First-principles data

With r²SCAN, we obtain for Ba2CdZnAs2F2 [P-4m2] a volume of the conventional unit cell of 180.2 Å³ and a number of atoms in the cell of 8. Calculations on AuS2Br [C2221] with SCAN+rVV10 yield a volume of the conventional unit cell (16 atoms) of 412.5 Å³. Calculations on Y4Sc3Rh2 [C2/m] with r²SCAN yield a volume of the conventional unit cell of 462.2 Å³, a number of atoms in the cell of 18 and a volume per atom of 25.68 Å³. Calculations on Ga2BiSb [I-42d] with r²SCAN+rVV10 yield a volume of the conventional unit cell of 478.7 Å³ and a number of formula units Z of 4. With r²SCAN+U, we obtain for NaBiFeTaO6 [R3] a volume of the conventional unit cell (hexagonal axes, 30 atoms) of 369.9 Å³. Calculations on Ba2SrH6 [P-62m] with r²SCAN yield a volume of the conventional unit cell of 152.1 Å³ and a number of atoms in the cell of 9. With r²SCAN, we obtain for Pt2SO [Fmmm] a volume of the conventional unit cell (32 atoms) of 500.2 Å³. With r²SCAN, we obtain for Ba2MoN2 [I4/mmm] a volume of the conventional unit cell of 231.3 Å³, a number of formula units Z of 2 and a volume per atom of 23.13 Å³. Calculations on C54 TiSi2 with MS-B86bl yield a volume of the conventional unit cell of 338.1 Å³ and a number of atoms in the cell of 24. With r²SCAN+rVV10, we obtain for stannite Ag2ZnSiS4 a volume of the conventional unit cell of 327.4 Å³, a number of atoms in the cell of 16 and a volume per atom of 20.46 Å³. Calculations on W2Ru5Ir [Amm2] with MACE-MPA-0 (machine-learned potential) yield a volume of the conventional unit cell of 232.8 Å³ and a number of formula units Z of 2. Calculations on Ba2Pb2YCu3O8 [P2221] with r²SCAN+U yield a volume of the conventional unit cell of 490.6 Å³ and a number of atoms in the cell of 32. Calculations on In4GaAs5 [Imm2] with PET-OMat-S (machine-learned potential) yield a volume of the conventional unit cell of 568.5 Å³ and a number of atoms in the cell of 20. Calculations on Li2LuInO4 [I-4m2] with SevenNet-l3i5 (machine-learned potential) yield a volume of the conventional unit cell (16 atoms) of 185.6 Å³ and a volume per atom of 11.60 Å³. With BEEF-vdW, we obtain for half-Heusler TiPtGe [F-43m] a volume of the conventional unit cell (12 atoms) of 216.8 Å³ and a volume per atom of 18.06 Å³. With r²SCAN+rVV10, we obtain for Rb3Ga6Ge7As4 [F-43m] a volume of the conventional unit cell of 3819 Å³ and a number of atoms in the cell of 160.